Simulation summary

r2SCAN predicts that SrLa6Al2ThN6 [Amm2] has a volume of 21 Å³ per atom. r2SCAN gives Hf2Pd2InSb [I-42d, No. 122] a hole Frohlich coupling of 0.211, a hole polaron binding of 5.0 meV, a hole polaron mass of 0.70 m_e and a mean longitudinal polar phonon of 24 meV. r2SCAN gives RuPtP [Pnma, No. 62] a field gradient Vzz (Ru) of -3.01 ×10²¹ V/m², a field gradient's asymmetry (Ru) of 0.40, a quadrupole coupling size (Ru) of 33.4 MHz, a highest NQR line (Ru) of 9.74 MHz, a field gradient Vzz (P) of 3.93 ×10²¹ V/m² and a field gradient's asymmetry (P) of 0.90. r2SCAN+rVV10 gives a-Si0.418C0.582:H (9 at.% H, mass density 2.538 g cm⁻³) (remark: a learned potential made the glass; this method failed its lab check; its conductivities tend to be low) a Allen-Feldman thermal conductivity at 300 K of 1.19 W/(m K) and a thermal diffusivity at 300 K of 0.599 mm²/s.